## InGaAlP3 (P3m1)
DFT (LDA) results
electron effective mass m*: 0.11 m₀

## chromium titanium bromide (CrTiBr₆) (C2/c)
r²SCAN+U+rVV10 results
maximum integrated spin magnetization within an atomic sphere: 2.91 Bohr magnetons